Calculated properties

Cs2HgZn2SnTe6 in C2/c by DFT-HSE06 -> calculated bandgap energy 1.11 eV
C15H13Cl3N3NdO in No. 2 by DFT-HSE06 (remark: 4f levels left out) -> calculated bandgap energy 3.53 eV